DFT results

Compound & Space group & experiment & Method & Result \\
\hline
CoSi2–Si junction (type B, P fraction 1/3 in atomic layer 2, doping density N = 2.05 × 10²⁰ cm⁻³) & - & - & PBE & n-type SBH 0.0893 eV; work of separation 2.61 J m-2; EF depth into the slab bands 0.00 eV; log₁₀ ρc,n -9.18 Ω cm² \\
MgTiO(PO4)F & P2_12_12_1, orthorhombic & - & PBEsol & static dielectric constant κ 18.6 \\
Zn2MoO4(TeO3) & P21 & - & r²SCAN with independent particles and HSE06's gap & ion-clamped dielectric constant within the independent-particle approximation (IPA) 4.00; Vd 26.8; variation of the optical absorption onset with polarisation 0.09 eV; optical absorption coefficient α at 589 nm 0.00 per μm \\
thallium chloride (TlCl2) & I-42m, tetragonal & - & r²SCAN+rVV10 & net spin moment 0.00 μB/atom \\
B2 CoAl & - & Young's modulus 300 GPa (B2, 250 K) & LDA & electronic density of states near the Fermi level (within about 0.2 eV) 0.405 states/eV per atom; mean magnitude of the group velocity on the Fermi surface 3.380 10⁵ m/s; Voigt–Reuss–Hill shear modulus 127.0 GPa; modulus of elasticity (Hill average) 315.8 GPa; C11 325.3 GPa; C12 145.0 GPa \\
Cs2SnH2Cl4 & C2/m & - & r²SCAN & mass density 3.25 g/cm^3; energy relative to the most stable decomposition products 81 meV atom⁻¹; cohesive energy of the solid 2.95 eV per atom \\
barium magnesium gallium nitride (BaMg2Ga2N4) & Cm, monoclinic & - & r²SCAN & mass density 5.27 g/cm^3; energy relative to the most stable decomposition products -21 meV atom⁻¹; cohesive energy of the solid 4.16 eV per atom \\
cesium rhodium phosphide (Cs3Rh4P4) & P4mm, tetragonal & - & r²SCAN+rVV10 & mass density 4.14 g/cm^3; energy relative to the most stable decomposition products 86 meV atom⁻¹; cohesive energy of the solid 4.32 eV per atom \\